crystal	symmetry	theory	result
Ti2RuO5	#31	r²SCAN+U	conventional cell volume 860.0 Å³; number of atoms in the cell 80
SnNF	#216	vdW-DF-C09	conventional cell volume 148.4 Å³; number of atoms in the cell 12; volume per atom 12.36 Å³
ZrNb2O5	R-3	r2SCAN meta-GGA	conventional cell volume (hexagonal axes, 240 atoms) 3266 Å³; volume per atom 13.61 Å³
monoclinic aluminum niobate	-	r2SCAN meta-GGA	conventional cell volume (24 atoms) 283.4 Å³